DFT results

Calculations on fcc Rh (110) covered by rhombohedral LiTaO3 (11-20) with r2SCAN+rVV10 (remark: it rests on a soft mode; this method missed its lab check) yield a static permittivity of the film along the normal of 51.3.
Calculations on fcc Pd (100) covered by trigonal La2O3 (0001) with r2SCAN+rVV10 (remark: this method missed its lab check) yield a static permittivity of the film along the normal of 25.1.